First-principles data

TM gives Au8 F6 S1 (R-3, #148) a cell volume V (hexagonal axes) of 713.3 Å³, a number of atoms in the cell of 45 and a volume per atom of 15.85 Å³.
DFT-r2SCAN predicts that Co1 Mo2 Ti3 (P4/mmm, #123) has a cell volume V (6 atoms) of 89.47 Å³ and a volume per atom of 14.91 Å³.
DFT-PBE predicts that Ir1 Ni3 Si8 (R-3m, #166) has a cell volume (hexagonal axes) of 504.4 Å³, a number of formula units Z of 3 and a volume per atom of 14.01 Å³.
MACE-MPA-0 (machine-learned potential) gives La1 Mo1 N2 (R-3m, #166) a unit-cell volume (hexagonal axes) of 159.4 Å³ and a number of atoms in the cell of 12.
DFT-r2SCAN gives Cs8TeSe3 (I4/mmm) a unit-cell volume (24 atoms) of 1260 Å³.
DFT (LDA) predicts that Al1 O3 Y1 (R-3, #148) has a volume of the conventional unit cell (hexagonal axes) of 327.9 Å³ and a number of formula units Z of 6.
MACE-MPA-0 (machine-learned potential) predicts that Cs1 Li1 Te1 (P4/nmm, #129) has a unit cell volume of 217.5 Å³ and a number of formula units Z of 2.
DFT-PBEsol predicts that Ba2 Cu1 O8 Pd5 (P-4m2, #115) has a unit cell volume (16 atoms) of 205.8 Å³.
DFT (LDA) predicts that C1 Ge2 Sn1 (R3m, #160) has a volume of the unit cell (hexagonal axes) of 220.5 Å³ and a number of atoms in the cell of 12.
PET-MAD-S 1.6+D3(BJ) (machine-learned potential) gives Sb2SeTe2 (P21/m) a unit cell volume (Z = 2) of 309.3 Å³.
DFT-PBE predicts that cubic YHO (F-43m, #216) has a volume of the unit cell of 148.6 Å³ and a number of atoms in the cell of 12.
PET-MAD-S 1.6 (machine-learned potential) predicts that Suzuki-type Li6MgBr8 (Fm-3m, #225) has a volume of the conventional unit cell (Z = 4) of 1317 Å³.